Calculated properties

| formula | symmetry | case | theory | result |
|---|---|---|---|---|
| K₃BN₂ | P4₂/mnm | - | r2SCAN+rVV10 | energy above competing phases 43 meV/atom |
| BN | P6̄m2 | 2D slab, 3L | rev-vdW-DF2 | cleavage energy 0.40 J/m² |
| AuAlSe₂ | Ibam | - | r2SCAN+D4 | hole mass in the heaviest direction 0.86 mₑ; density-of-states mass of the holes 0.42 mₑ; holes' distance to the next band at their edge 1.88 eV; holes' least distance to the next band, among the states near their edge 1.76 eV |
| ScCdGe | P6₃mc | - | SevenNet-l3i5 (machine-learned potential) | volume 20.5 Å³ per atom |
| Li₂ZrPd₂As₂ | R3̄m | - | DFT (r2SCAN) | energy above competing phases 21 meV/atom |
| Be₂B₂O₅ | Ima2 | - | DFT (r2SCAN) | magnetic moment 0.00 μB per atom |
| ordered NaBr₁.₅Cl₀.₅ | R3̄m | - | DFT (r2SCAN) | volume 29.4 Å³ per atom |
| TiPdSi | F4̄3m | - | DFT (r2SCAN) | formation energy -0.71 eV per atom |
| BaSrPt | Pnma | - | DFT (r2SCAN) | volume 38.1 Å³ per atom |
| ordered Ti₀.₅Zr₀.₅Ni | Fm3̄m | - | DFT (r2SCAN) | volume 14.9 Å³ per atom |
| BaMn₂N₂ | I4/mmm | - | DFT (r2SCAN) | density 6.28 g/cm³; cohesive energy 4.28 eV/atom |
| YGaN₂ | P4̄m2 | (001)-plane biaxial strain: -3% | DFT (PBEsol) | computed band gap 0.51 eV |